Q: What does PBEsol give for CuGaC4P3N in R3m (remark: doubtful: it relaxed to a cell whose proportions differ from the given one's by over 8%)?
A: The volume of the conventional unit cell (hexagonal axes, Z = 3) is 734.3 Å³.

Q: What does HSE06 give for MgAg2GeTe4 in Ama2?
A: The unit cell volume (Z = 4) is 1026 Å³.

Q: What does rev-vdW-DF2 give for ZrSnSe2Te2 in P2/m?
A: The unit cell volume is 179.9 Å³ and the number of atoms in the cell is 6.

Q: What does PET-OMat-S (machine-learned potential) give for Y5LiIn4 in P4/mmm?
A: The conventional cell volume is 263.3 Å³ and the number of atoms in the cell is 10.

Q: What does PBEsol give for AlIn5N6 in P31m?
A: The unit cell volume is 174.0 Å³, the number of atoms in the cell is 12 and the volume per atom is 14.50 Å³.

Task: estimate the PET-OMat-S (machine-learned potential) result for RhCo3Ni4Al8 in P4/mmm.
Answer: unit cell volume 193.5 Å³, number of atoms in the cell 16 and volume per atom 12.09 Å³

Task: estimate the r2SCAN result for Sr3(BO3)P in P63/mmc.
Answer: cell volume 305.3 Å³ and number of atoms in the cell 16

Q: What does RPBE give for tetragonal KN3?
A: The unit-cell volume is 311.5 Å³ and the number of formula units Z is 4.